DFT (r2SCAN) run on La13Nd6O28 [P-3m1, #164] (remark: 4f moments left out) finished: total spin moment = 0.00 μB/formula unit
hybrid DFT (HSE06) run on NpSb2 [Cmce, #64] (remark: other calculations of this phase find no net moment) finished: magnetic moment = 3.80 μB per formula unit
DFT (r2SCAN) run on Cu2ZnB2S5 [C222_1, #20] finished: total magnetization = 0.00 μB per formula unit
r²SCAN+rVV10 run on AlSe [P6_3/mmc, #194] finished: magnetic moment = 0.00 μB per formula unit
DFT (r2SCAN) run on Sc2Pd [Fd-3m, #227] finished: net magnetic moment = 0.00 μB per formula unit
DFT (r2SCAN) run on Nd2NiPtO6 [P2_1/c, #14] (remark: 4f moments left out) finished: net magnetic moment = 0.00 μB per formula unit
MS2 run on SrBeTiPb2 [P4/nmm, #129] (remark: doubtful; another spin order may be lower) finished: magnetic moment per formula unit = 1.88 μB
DFT (r2SCAN) run on MnSeO4 [Cmcm, #63] (remark: other calculations of this phase find no net moment) finished: total spin moment per formula unit = 5.00 μB
hybrid DFT (HSE06) run on SrCoCuZn [R3m, #160] (remark: another spin order may be lower) finished: net magnetic moment per f.u. = 1.81 Bohr magnetons
DFT (r2SCAN) run on Hf2Co2Sn [P4/mbm, #127] finished: total spin moment per formula unit = 0.00 μB
DFT (r2SCAN) run on CoRh2Ir [Cm] finished: magnetic moment per formula unit = 0.00 μB
HSEsol run on Rb8KNa15Sb8Se32 [I-4, #82] finished: total spin moment per formula unit = 0.00 μB
DFT (r2SCAN) run on BaLaPt2Si6 [P4mm, #99] finished: total magnetic moment = 0.00 μB per formula unit
DFT (PBE) run on FeCo2Ni [Pmm2] (remark: another spin order may be lower) finished: total spin moment per formula unit = 6.21 μB
r²SCAN+rVV10 run on NiCrVO5 [C2/c] (remark: the magnetic order is undecided) finished: total magnetic moment per formula unit = 0.00 μB
DFT (r2SCAN) run on KTlF2 [Fm-3m] finished: total magnetic moment = 0.00 μB/formula unit
r²SCAN+rVV10 run on LiZr3Te6 [P-31m] finished: net magnetic moment per f.u. = 0.00 Bohr magnetons
DFT (r2SCAN) run on Gd3GaO6 [Cmc2_1, #36] (remark: the magnetic order is undecided) finished: net magnetic moment = 0.00 μB/formula unit
DFT (PBE) run on LiFeCoGe [F-43m, #216] finished: net magnetic moment = 3.94 μB per formula unit
DFT (r2SCAN) run on Zr2Co3Ga [P63/mmc] finished: net moment = 0.00 μB/formula unit
DFT (r2SCAN) run on CdRuTe4 [P2/m, #10] finished: magnetic moment = 0.00 μB per formula unit
DFT (r2SCAN) run on jacobsite (MnFe2O4) finished: magnetic moment = 5.00 μB per formula unit
DFT (PBE) run on LiCu2Sn [P6_3/mmc, #194] finished: total spin moment per formula unit = 0.00 μB
r²SCAN+rVV10 run on Mg2AlTeI5 [Cm, #8] finished: magnetic moment per formula unit = 0.00 μB